{"compound": "Zn4TeSe3", "space_group": "P-43m", "system": "electrons", "method": "r²SCAN + spin-orbit coupling", "highest power factor over relaxation time (300 K) [×10¹⁰ W/(m K² s)]": 1.4, "highest power factor over relaxation time (600 K) [×10¹⁰ W/(m K² s)]": 3.9, "highest power factor over relaxation time (900 K) [×10¹⁰ W/(m K² s)]": 7.0}
{"compound": "Cu2Al2Te3S", "space_group": "C2", "system": "electrons", "method": "r²SCAN + spin-orbit coupling", "highest power factor over relaxation time (300 K) [×10¹⁰ W/(m K² s)]": 9.3, "highest power factor over relaxation time (600 K) [×10¹⁰ W/(m K² s)]": 31, "highest power factor over relaxation time (900 K) [×10¹⁰ W/(m K² s)]": 58}
{"compound": "Ba3Si4", "space_group": "#136", "system": "n-type conduction", "method": "HSE06 + spin-orbit coupling", "highest power factor over relaxation time (300 K) [×10¹⁰ W/(m K² s)]": 12, "highest power factor over relaxation time (600 K) [×10¹⁰ W/(m K² s)]": 26, "highest power factor over relaxation time (900 K) [×10¹⁰ W/(m K² s)]": 37}
{"compound": "Hf3Ni4Sb4", "space_group": "I-42m", "system": "holes", "method": "r²SCAN + spin-orbit coupling", "remark": "The undoped crystal's own electrons and holes change the coefficient by 10 μV/K or more up to 10¹⁸ per cm³ at 600 K and up to 10¹⁹ at 900 K, and the second set's often at heavier doping and lower temperature too. Those values, of which some even have their sign reversed, hang on the gap, and on giving electrons and holes the same relaxation time. HSE06 gives these bands a gap of 0.84 eV", "highest power factor over relaxation time (300 K) [×10¹⁰ W/(m K² s)]": 28, "highest power factor over relaxation time (600 K) [×10¹⁰ W/(m K² s)]": 54, "highest power factor over relaxation time (900 K) [×10¹⁰ W/(m K² s)]": 66}